{"formula": "Sc4O4S3", "sg": "Amm2", "xc": "r2SCAN + spin-orbit coupling", "valence spin splitting [meV]": 0.00, "conduction spin splitting [meV]": 0.00}
{"formula": "Rh2PdK2O6", "sg": "C2/m", "xc": "r2SCAN + spin-orbit coupling", "valence spin splitting [meV]": 0.00, "valence spin splitting coefficient α [eV Å]": 0.00, "conduction spin splitting [meV]": 0.00, "conduction spin splitting coefficient α [eV Å]": 0.00}